Within r2SCAN, klockmannite CuSe [P63/mmc] is found to have a ρ of 5.95 g/cm3, an energy relative to the most stable decomposition products of 22 meV per atom, a cohesive energy Ec of 3.39 eV per atom and a DOS(EF) of 0.29 per eV per atom. When CuSe (P63/mmc) is measured, the density is 5.99 g/cm³ (klockmannite, natural mineral) and the cohesive energy is 603 kJ/mol (heats of formation).